{"compound": "Li6NiH8", "space_group": "Fm-3m", "method": "r2SCAN", "distance to the convex hull [meV/atom]": 22, "crystal binding energy relative to isolated atoms [eV per atom]": 2.57, "density ρ [g/cm^3]": 1.48}
{"compound": "CaCu5-type lanthanum pentanickel (10-11) surface", "method": "r2SCAN", "γ_surf [J/m^2]": 1.93}
{"compound": "I-42d CuInTe2(110) on Aea2 Si2CN4(100)", "method": "r2SCAN+rVV10 with HSE06 band edges", "valence-band edge of CuInTe2 above that of Si2CN4 [eV]": 1.82, "conduction-band edge of CuInTe2 above that of Si2CN4 [eV]": -3.11}
{"compound": "InMo3Se3", "space_group": "P6_3/m", "method": "r2SCAN + spin-orbit coupling", "remark": "The undoped crystal's own electrons and holes change the coefficient by 10 μV/K or more up to 10²⁰ per cm³ at 300 K, up to 10²⁰ at 600 K and up to 10²⁰ at 900 K, and the second set's often at heavier doping and lower temperature too. Those values, of which some even have their sign reversed, hang on the overlap, and on giving electrons and holes the same relaxation time. r2SCAN can close a real gap. HSE06 gives these bands no gap", "S_undoped(300 K) [μV K⁻¹]": 11, "S_undoped(600 K) [μV K⁻¹]": 1, "S_undoped(900 K) [μV K⁻¹]": -4}
{"compound": "Rh3PdGa2", "space_group": "P-3m1", "method": "PET-OMat-S (machine-learned potential)", "lowest optical phonon frequency at Γ (imaginary shown as negative) [cm-1]": 96.82}
{"compound": "Ti3Ta3Mn6Ge5Si", "space_group": "Amm2", "method": "r2SCAN", "theoretical Eg [eV]": 0.00}
{"compound": "Li2AlH5", "space_group": "P4/mmm", "method": "PBEsol", "remark": "without LO-TO splitting", "maximum zone-center phonon frequency (no LO-TO splitting) [cm-1]": 2295}
{"compound": "Ti6ZnSe2", "space_group": "P-62m", "method": "r2SCAN", "mean Ti Bader volume [Å3]": 12.9, "mean Zn Bader volume [Å3]": 20.1, "mean Se Bader volume [Å3]": 23.3}
{"compound": "trilayer nickelate Nd4Ni3O10", "space_group": "P2_1/c", "method": "r2SCAN+U", "nearest-neighbour Ni–O distance [Å]": 1.91, "nearest-neighbour Nd–O distance [Å]": 2.33}
{"compound": "Ti3W3C4", "space_group": "P3m1", "method": "optPBE-vdW", "theoretical Eg [eV]": 0.00}
{"compound": "MoRhPt", "space_group": "I4mm", "method": "r2SCAN", "free-carrier plasma energy without interband screening [eV]": 6.85, "lowest principal unscreened plasma frequency [eV]": 4.30, "plasmonic FOM (−Re ε/Im ε) at 633 nm": 0.37, "percentage of solar radiation absorbed by an opaque slab [%]": 27, "visible transmittance T_vis at a film thickness of 10 nm [%]": 11, "hyperbolic spectral bandwidth Δ(ħω) [eV]": 0.00}
{"compound": "CoNi2AuN", "space_group": "P4/mmm", "method": "r2SCAN", "Co spin moment magnitude (with SOC) [Bohr magnetons]": 1.76, "Ni spin moment magnitude (with SOC) [Bohr magnetons]": 0.23, "total spin moment M_spin with spin–orbit coupling (SOC) [μB per formula unit]": 2.41}
{"compound": "ZrPtAl2", "space_group": "Cmcm", "method": "r2SCAN", "heat of formation [eV per atom]": -0.98}
{"compound": "CrTi2Te6", "space_group": "C2/m", "method": "r2SCAN+rVV10", "out-of-plane distance between a layer's outermost nuclei [Å]": 3.45, "bulk interlayer spacing [Å]": 6.55, "shortest interlayer contact [Å]": 3.86}
{"compound": "MnAu5", "space_group": "P-62m", "system": "at a pressure of 3 GPa", "method": "HSE06", "atomic volume [A^3/atom]": 17.1}
{"compound": "P6_3/mmc Cr2AlC (0001)/Pm-3m Ca3SnO (110)", "method": "r2SCAN+rVV10", "shortest interfacial contact distance [Å]": 2.65, "interfacial dipole shift [eV]": 2.64}